compound, symmetry, functional, nearest neighbours (Si–H) [Å], nearest neighbours (Fr–H) [Å]
FrSiH3, Pnma, r²SCAN, 1.53, 3.18